## LiZrNiIn in P4/nmm
SG4 results
conventional cell volume: 131.9 Å³
number of formula units Z: 2
volume per atom: 16.49 Å³

## LiSr3OsO6 in R-3c
r2SCANh results
conventional cell volume (hexagonal axes, 66 atoms): 895.6 Å³
volume per atom: 13.57 Å³

## Zn2Cd5Te7 in #160
Stillinger-Weber (force field) results
conventional cell volume (hexagonal axes, 42 atoms): 1353 Å³

## Ta14KSi14N35 in #174
r2SCAN+rVV10 results
conventional cell volume: 775.0 Å³
number of formula units Z: 1

## Fe in #225
PET-OMat-S (machine-learned potential) results
conventional cell volume (4 atoms): 41.31 Å³

## GaCuNiSr in #160
MACE-MPA-0 (machine-learned potential) results
conventional cell volume (hexagonal axes, 12 atoms): 251.4 Å³
volume per atom: 20.95 Å³

## Ag2SbOF5 in #44
AM05 results
conventional cell volume (Z = 2): 353.1 Å³

## AlSrO3 in #221
PBEsol+D3(BJ) results
conventional cell volume (5 atoms): 53.40 Å³

## CuCoSi2 in #31
GGA-PBEsol results
conventional cell volume: 97.60 Å³
number of atoms in the cell: 8

## Al3AgTi4 in #139
GGA-PBEsol results
conventional cell volume: 253.5 Å³
number of atoms in the cell: 16

## CoAl5B6O18 in #150
r²SCAN results
conventional cell volume: 474.0 Å³
number of atoms in the cell: 60
volume per atom: 7.900 Å³

## Mn11GaGe11O36B in #1
r2SCANh results
conventional cell volume (60 atoms): 691.2 Å³
volume per atom: 11.52 Å³

## SnIn2Au3 in #155
PET-OMat-S (machine-learned potential) results
conventional cell volume (hexagonal axes): 418.5 Å³
number of formula units Z: 3

## GaAlP2 in P3m1
GFN1-xTB (tight binding) results
conventional cell volume: 263.3 Å³
number of atoms in the cell: 12

## ScGa2InN4 in #156
PET-OMAD-S (machine-learned potential) results
conventional cell volume: 104.8 Å³
number of formula units Z: 1
volume per atom: 13.10 Å³

## cubic Na3Sb in #225
PET-OMAD-S (machine-learned potential) results
conventional cell volume: 413.7 Å³
number of formula units Z: 4
volume per atom: 25.86 Å³